DFT results

With r2SCANh, we obtain for monoclinic LaTaO4 [P21/c] a unit-cell volume of 326.4 Å³, a number of formula units Z of 4 and a volume per atom of 13.60 Å³. Calculations on Mg₂Pt₄AlGa₃ [Fmm2, #42] with PET-OMAD-S (machine-learned potential) yield a cell volume (80 atoms) of 1325 Å³. With r2SCAN+rVV10, we obtain for Tl₃HgNbO₅ [Cm, #8] a cell volume of 346.8 Å³ and a number of atoms in the cell of 20. With GGA-PBEsol, we obtain for CoNi₃Al₂ [P2/m, #10] a volume of the unit cell of 67.37 Å³, a number of atoms in the cell of 6 and a volume per atom of 11.23 Å³. With r²SCAN, we obtain for Na3Cu(PO4)2 [C2/m] a unit cell volume of 309.7 Å³ and a number of atoms in the cell of 28. Calculations on Y₂Pd₂Ga [P4/mbm, #127] with r²SCAN yield a unit cell volume (Z = 2) of 209.8 Å³ and a volume per atom of 20.98 Å³. With r²SCAN, we obtain for Cu2ZnHfS4 [I-42m] a unit cell volume (Z = 2) of 315.5 Å³ and a volume per atom of 19.72 Å³. Calculations on ZrWTe8 [P422] with SevenNet-l3i5 (machine-learned potential) yield a volume of the unit cell of 310.4 Å³, a number of atoms in the cell of 10 and a volume per atom of 31.04 Å³. With r2SCAN+rVV10, we obtain for HgTa₂S₄ [R32, #155] a cell volume (hexagonal axes) of 3081 Å³ and a number of formula units Z of 21. With r2SCAN+rVV10, we obtain for Zn₂BeO₃ [Imm2, #44] a unit cell volume (12 atoms) of 117.8 Å³. Calculations on FeRhPd₂ [Pmmn, #59] with r²SCAN yield a unit cell volume (Z = 2) of 113.3 Å³. Calculations on Pt₃Cd₃Pb₂ [Pmm2, #25] with PET-OMat-S (machine-learned potential) yield a unit-cell volume (8 atoms) of 173.9 Å³. With GGA-PBEsol, we obtain for CoNiSi4 [R-3m] a cell volume (hexagonal axes) of 227.7 Å³ and a number of atoms in the cell of 18. With r²SCAN, we obtain for RbKBr₂ [Fm-3m, #225] a volume of the conventional unit cell of 534.6 Å³, a number of atoms in the cell of 16 and a volume per atom of 33.41 Å³. Calculations on hexagonal cadmium(II) selenide with GGA-PBEsol yield a unit cell volume of 112.9 Å³ and a number of formula units Z of 2. With r²SCAN, we obtain for Hf₂C [Fd-3m, #227] a unit cell volume of 789.6 Å³ and a number of formula units Z of 16. With N12, we obtain for CaRh₃SiGe [P-6m2, #187] a volume of the unit cell of 98.19 Å³ and a number of atoms in the cell of 6. Calculations on Ta₂Ga₆SnC [R-3m, #166] with GGA-PBEsol yield a unit cell volume (hexagonal axes, 30 atoms) of 515.4 Å³ and a volume per atom of 17.18 Å³. With r²SCAN, we obtain for Cd₂SeS [P-4m2, #115] a unit cell volume (4 atoms) of 108.2 Å³ and a volume per atom of 27.05 Å³. Calculations on zinc-blende GaSb [F-43m] with revTPSS yield a unit cell volume of 229.5 Å³, a number of atoms in the cell of 8 and a volume per atom of 28.69 Å³. Calculations on gallium(II) selenide [C2/m, #12] with r2SCAN+D3(BJ) yield a unit-cell volume (8 atoms) of 201.0 Å³. With GFN1-xTB (tight binding), we obtain for Ag₈Al [I4/mmm, #139] a unit cell volume of 333.9 Å³ and a number of formula units Z of 2. Calculations on Ga₂CrO₅ [C2/m, #12] with r2SCAN+U yield a unit cell volume of 370.9 Å³ and a number of atoms in the cell of 32. Calculations on Sn₆Ge₂TeSe₇ [I4/mmm, #139] with GGA-PBEsol yield a volume of the unit cell of 817.4 Å³ and a number of atoms in the cell of 32. With r2SCAN+SOC, we obtain for Na₂PtS₂ [Immm, #71] a unit cell volume of 199.1 Å³ and a number of formula units Z of 2. With GGA-PBE, we obtain for AlBN₂ [P-4m2, #115] a cell volume V of 32.77 Å³ and a number of atoms in the cell of 4. With WC, we obtain for Y₃Ru₂In [P4/mmm, #123] a unit cell volume (6 atoms) of 127.4 Å³. Calculations on Sc₂Mn₂RuSn [C2/m, #12] with HSE yield a unit cell volume of 214.8 Å³, a number of atoms in the cell of 12 and a volume per atom of 17.90 Å³. Calculations on Cu₂ScTe₃ [C2/m, #12] with r²SCAN yield a volume of the conventional unit cell of 606.0 Å³ and a number of atoms in the cell of 24. Calculations on CaLaTeSe [R3m, #160] with LDA yield a cell volume V (hexagonal axes) of 335.7 Å³ and a number of formula units Z of 3. Calculations on Rb2N2O3S3 [Pm] with revPBE yield a volume of the unit cell of 247.7 Å³ and a number of atoms in the cell of 10. With r²SCAN, we obtain for ScV₆Ge₄As₂ [P6/mmm, #191] a unit cell volume (13 atoms) of 194.1 Å³.